Calculated properties

Calculations on F vacancy hopping in F$_{2}$Mg in I4$_{1}$/amd (ion charge: -1, path: the easiest) with HSE06 on a learned potential's paths yield a migration energy barrier of 0.15 eV.
Calculations on the (11-20) surface of Sr4Zn3F14 in P-62m (ending in 2 F over 2 F and Sr4F2, from the bulk band edges) with HSE06 yield a conduction band minimum below the vacuum level of 1.53 eV.
Calculations on AsNi$_{2}$Se$_{3}$ in P$\bar{3}$m1 with r2SCAN+rVV10 yield a minimum nickel–selenium bond distance d$_{min}$ of 2.34 Å and a minimum nickel–arsenic bond distance d$_{min}$ of 2.42 Å.
Calculations on ZnH$_{2}$C$_{4}$O$_{4}$ in C2/c with r²SCAN yield a mean on-site interatomic force constant (IFC) for Zn of 185 N/m, a mean on-site interatomic force constant (IFC) for H of 232 N/m, a mean on-site interatomic force constant (IFC) for C of 837 N/m and a mean on-site interatomic force constant (IFC) for O of 429 N/m.
Calculations on CaCu$_{2}$NaS$_{4}$Y in P$\bar{4}$2m with PET-OMAD-S (machine-learned potential) yield an E$_{form}$ of -1.05 eV atom⁻¹.
Calculations on tetragonal MoSi$_{2}$(001) grown on benitoite-type BaTiSi$_{3}$O$_{9}$(0001) with r2SCAN+rVV10 yield a shortest interatomic distance across the interface of 1.64 Å and an interface dipole of -1.17 eV.
With r2SCAN+rVV10, we obtain for ErS$_{8}$Sm$_{3}$Tl$_{4}$ in R$\bar{3}$m a minimum erbium–sulfur bond distance d$_{min}$ of 2.74 Å, a minimum samarium–sulfur bond distance d$_{min}$ of 2.79 Å and a minimum thallium–sulfur bond distance d$_{min}$ of 3.20 Å.
Calculations on Bi2Fe4O9 in Pbam (on the r2SCAN+U structure) with B3LYP yield a calculated energy gap of 3.48 eV. When it is measured, the band gap is 2.1 eV (approximate value).
Calculations on $\mathrm{V_{O}}$ in two-layer pseudowollastonite (CaO$_{3}$Si) (8f site at (0.23, 0.4, 0.39), most favorable growth conditions for the defect) with r2SCAN with HSE06 band edges (remark: further charges may be stable) yield an E$_{f}$(q = +1, E$_{F}$ = E$_{VBM}$) of -1.98 eV and an E$_{f}$(q = 0, E$_{F}$ = E$_{VBM}$) of 1.07 eV.
Calculations on As$_{2}$Cs$_{8}$Se in Immm with r2SCAN+rVV10 yield a 4p orbital population per Se atom (occupied states) of 5.4 and an occupied Se 4p band centre relative to the VBM of -2.04 eV.
Calculations on ErPdZn in P-62m with r²SCAN yield an average volume per atom of 18.9 A^3/atom.
With r²SCAN, we obtain for AgAl$_{2}$MgY$_{4}$ in R$\bar{3}$m a bulk elastic modulus of 63 GPa.